DFT results

crystal & symmetry & theory & result \\
\hline
SrPtAuSb2 & P21/m & r²SCAN & density of states at the Fermi level with spin-orbit coupling 0.26 per eV per atom \\
Ti5Si2Te & I4/mcm & r²SCAN & density of states at the Fermi level with spin-orbit coupling 0.68 per eV per atom \\
Ca2Pd5Sn3 & Cmc2_1 & r²SCAN & density of states at the Fermi level with spin-orbit coupling 0.37 per eV per atom \\
TaRu4Ga3 & I4/mmm & r²SCAN & density of states at the Fermi level with spin-orbit coupling 0.47 per eV per atom \\
LaRuIr2Ga4 & R-3m & r²SCAN & density of states at the Fermi level with spin-orbit coupling 0.38 per eV per atom \\
Ti2TaNi2Al5 & P4/mbm & r²SCAN & density of states at the Fermi level with spin-orbit coupling 0.65 per eV per atom; E_coh with spin-orbit coupling 4.85 eV per atom \\
TaNb2Si2 & P4/mbm & r²SCAN & density of states at the Fermi level with spin-orbit coupling 0.50 per eV per atom; E_coh with spin-orbit coupling 6.60 eV per atom \\
Mg6Pt5Ag & P2/m & r²SCAN & density of states at the Fermi level with spin-orbit coupling 0.22 per eV per atom \\
Ca2Rh4Ga3Sn & P-4m2 & r²SCAN & density of states at the Fermi level with spin-orbit coupling 0.47 per eV per atom \\
Ta6WRu3 & P2_1/m & r²SCAN & density of states at the Fermi level with spin-orbit coupling 0.32 per eV per atom; E_coh with spin-orbit coupling 7.44 eV per atom \\
Ac2Au3Al4Ge & P-4m2 & r²SCAN & density of states at the Fermi level with spin-orbit coupling 0.37 per eV per atom \\
Bi3Se2S2 & C2/m & r²SCAN+rVV10 & density of states at the Fermi level with spin-orbit coupling 0.35 per eV per atom \\
Pr2BiO2 & I4/mmm & r²SCAN & density of states at the Fermi level with spin-orbit coupling 0.16 per eV per atom \\
LaCoSb2 & I4/mmm & r²SCAN & density of states at the Fermi level with spin-orbit coupling 0.37 per eV per atom \\
BaSrBiO4 & I4mm & r²SCAN & density of states at the Fermi level with spin-orbit coupling 0.10 per eV per atom \\
AgAu12Al6 & R-3 & r²SCAN & density of states at the Fermi level with spin-orbit coupling 0.27 per eV per atom \\
CdFeSnO4 & Imma & r²SCAN+U & density of states at the Fermi level with spin-orbit coupling 0.04 per eV per atom \\
Sc2IrPt3Ge4 & P-4m2 & r²SCAN & density of states at the Fermi level with spin-orbit coupling 0.50 per eV per atom \\
VWCr2 & Fm-3m & r²SCAN & density of states at the Fermi level with spin-orbit coupling 0.51 per eV per atom; E_coh with spin-orbit coupling 4.75 eV per atom \\
CuMnAm2O6 & P2_1/c & r²SCAN+U & density of states at the Fermi level with spin-orbit coupling 0.56 per eV per atom \\
Cu2ZnSnSe3S & Cm & r²SCAN & density of states at the Fermi level with spin-orbit coupling 0.001 per eV per atom \\
Hf2CuGa2 & C2/m & r²SCAN & density of states at the Fermi level with spin-orbit coupling 0.34 per eV per atom \\
NiPtSi2 & P4mm & r²SCAN & density of states at the Fermi level with spin-orbit coupling 0.22 per eV per atom; E_coh with spin-orbit coupling 5.20 eV per atom \\
Ca3PdSn3 & C2/m & r²SCAN & density of states at the Fermi level with spin-orbit coupling 0.29 per eV per atom \\
Ni12CuSn3 & P4/mmm & r²SCAN & density of states at the Fermi level with spin-orbit coupling 0.79 per eV per atom \\
HfTiAg4 & P4/mmm & r²SCAN & density of states at the Fermi level with spin-orbit coupling 0.35 per eV per atom \\
Y6IrZn5 & Cmmm & r²SCAN & density of states at the Fermi level with spin-orbit coupling 0.61 per eV per atom; E_coh with spin-orbit coupling 3.68 eV per atom \\
Ca3Pd2Au9 & Immm & r²SCAN & density of states at the Fermi level with spin-orbit coupling 0.34 per eV per atom \\
NbS4I & C2/c & r²SCAN+rVV10 & density of states at the Fermi level with spin-orbit coupling 0.07 per eV per atom \\
Tl-1212 TlSr2CaCu2O7 & - & r²SCAN & density of states at the Fermi level with spin-orbit coupling 0.15 per eV per atom \\
Mg2Pd8Pt3 & P-1 & r²SCAN & density of states at the Fermi level with spin-orbit coupling 1.19 per eV per atom \\
Ca3Au9Al2 & Immm & r²SCAN & density of states at the Fermi level with spin-orbit coupling 0.31 per eV per atom \\